When Ti4P3 (I-43d) is calculated with DFT (r2SCAN), the average on-site IFC (Ti) is 147 N/m and the average on-site IFC (P) is 189 N/m.